{"formula": "monoclinic Ca2MnO7V", "sg": "No. 8", "xc": "DFT-HSE06", "max abs(m) in Mn atomic spheres [μB]": 1.52}
{"formula": "triclinic FeNi2O24P6V3", "sg": "No. 1", "xc": "DFT-HSE06", "max abs(m) in Fe atomic spheres [μB]": 4.04, "max abs(m) in Ni atomic spheres [μB]": 1.78, "max abs(m) in V atomic spheres [μB]": 1.51}